Calculated properties

Crystal	Symmetry	Functional	Energy separation from the first inflection point to the first maximum [eV]
Ba4N2Cl5	Immm	DFT (r2SCAN)	0.4